crystal, symmetry, method, result
ClLa3O8Si2, #15, DFT-r2SCAN, electric field gradient (EFG) V_zz at silicon nuclei -1.67 ×10²¹ V/m²; (V_xx − V_yy)/V_zz at the Si site 0.39; electric field gradient (EFG) V_zz at chlorine nuclei -2.80 ×10²¹ V/m²; (V_xx − V_yy)/V_zz at the Cl site 0.13; absolute value of the nuclear quadrupole coupling constant of chlorine 5.53 MHz; highest-frequency Cl NQR line 2.77 MHz
Ce2F4Se, #166, r2SCAN+U, V/N 16.4 A^3/atom
CNbSe2V, #156, r2SCAN+rVV10, imaginary part of the interband dielectric function at 3 eV 14; imaginary part of the interband dielectric function at 5 eV 9.4
Pb2ScOsO6, Ima2, DFT-r2SCAN, net spin moment 0.00 μB per atom